First-principles data

r2SCAN predicts that AcNpO5 [Immm] has an avg. Bader vol. (Ac) of 23.5 Å3, an avg. Bader vol. (Np) of 13.3 Å3 and an avg. Bader vol. (O) of 17.9 Å3.
r2SCAN predicts that Cu10Al3 [P63/m, No. 176] has an avg. Bader vol. (Cu) of 13.5 Å3 and an avg. Bader vol. (Al) of 7.1 Å3.
r2SCAN predicts that Na4Li5(BO3)3 [C2/c, No. 15] has an avg. Bader vol. (Na) of 8.5 Å3, an avg. Bader vol. (Li) of 2.9 Å3, an avg. Bader vol. (B) of 1.6 Å3 and an avg. Bader vol. (O) of 17.3 Å3.
r2SCAN+rVV10 gives Eu(NH3)2Cl2 [C2/m, No. 12] an avg. Bader vol. (Eu) of 20.6 Å3, an avg. Bader vol. (N) of 19.9 Å3, an avg. Bader vol. (H) of 4.1 Å3 and an avg. Bader vol. (Cl) of 36.5 Å3.
r2SCAN+rVV10 gives Rb4KTl3Cl8 [R-3m, No. 166] an avg. Bader vol. (Rb) of 28.4 Å3, an avg. Bader vol. (K) of 21.9 Å3, an avg. Bader vol. (Tl) of 33.1 Å3 and an avg. Bader vol. (Cl) of 37.0 Å3.
r2SCAN+rVV10 predicts that BiIn2SnSe4 [P2/m, No. 10] has an avg. Bader vol. (Bi) of 24.8 Å3, an avg. Bader vol. (In) of 22.9 Å3, an avg. Bader vol. (Sn) of 23.5 Å3 and an avg. Bader vol. (Se) of 29.9 Å3.
r2SCAN+rVV10 gives Tl2AgAsSe4 [P1, No. 1] an avg. Bader vol. (Tl) of 29.4 Å3, an avg. Bader vol. (Ag) of 21.9 Å3, an avg. Bader vol. (As) of 17.9 Å3 and an avg. Bader vol. (Se) of 29.3 Å3.
r2SCAN gives Hf2Ni3Cu2 [C2/m, No. 12] an avg. Bader vol. (Hf) of 13.7 Å3, an avg. Bader vol. (Ni) of 13.7 Å3 and an avg. Bader vol. (Cu) of 14.1 Å3.
r2SCAN gives SrIr2Zn2 [I4/mmm, No. 139] an avg. Bader vol. (Sr) of 17.4 Å3, an avg. Bader vol. (Ir) of 24.9 Å3 and an avg. Bader vol. (Zn) of 14.2 Å3.
r2SCAN+U predicts that CsCoHP3O10 [C2, No. 5] has an avg. Bader vol. (Cs) of 38.1 Å3, an avg. Bader vol. (Co) of 7.5 Å3, an avg. Bader vol. (H) of 1.1 Å3, an avg. Bader vol. (P) of 2.9 Å3 and an avg. Bader vol. (O) of 16.6 Å3.
r2SCAN predicts that LaFeRhP2 [I-4m2, No. 119] has an avg. Bader vol. (La) of 21.4 Å3, an avg. Bader vol. (Fe) of 11.4 Å3, an avg. Bader vol. (Rh) of 16.7 Å3 and an avg. Bader vol. (P) of 18.6 Å3.
r2SCAN gives BaAu3Sn4 [P4/mmm, No. 123] an avg. Bader vol. (Ba) of 27.4 Å3, an avg. Bader vol. (Au) of 27.2 Å3 and an avg. Bader vol. (Sn) of 24.3 Å3.
r2SCAN predicts that Y3Cu4Sn4 [Immm, No. 71] has an avg. Bader vol. (Y) of 16.5 Å3, an avg. Bader vol. (Cu) of 16.5 Å3 and an avg. Bader vol. (Sn) of 27.7 Å3.
r2SCAN gives Ca2Ir3PdSn4 [P-4m2] an avg. Bader vol. (Ca) of 14.6 Å3, an avg. Bader vol. (Ir) of 27.8 Å3, an avg. Bader vol. (Pd) of 21.6 Å3 and an avg. Bader vol. (Sn) of 20.7 Å3.
r2SCAN gives Ca2La2Mg3 [Cmmm, No. 65] an avg. Bader vol. (Ca) of 29.8 Å3, an avg. Bader vol. (La) of 32.9 Å3 and an avg. Bader vol. (Mg) of 37.8 Å3.
r2SCAN predicts that BaMg8Ag4 [I4/mmm, No. 139] has an avg. Bader vol. (Ba) of 28.9 Å3, an avg. Bader vol. (Mg) of 12.3 Å3 and an avg. Bader vol. (Ag) of 40.0 Å3.